| crystal | symmetry | theory | E_above_hull [meV atom⁻¹] | cohesive energy of the solid [eV/atom] | mass density [g cm⁻³] | SOC-corrected formation energy [eV/atom] |
|---|---|---|---|---|---|---|
| PaPuO$_{4}$ | I4$_{1}$/amd | DFT-r2SCAN | 0.0 | 7.36 | 11.09 | -3.871 |